Simulation summary

BiOI on TeO2
functional: HSE06 with r²SCAN's spin-orbit shift
calculated lower sheet's gap: 3.67 eV
calculated upper sheet's gap: 2.01 eV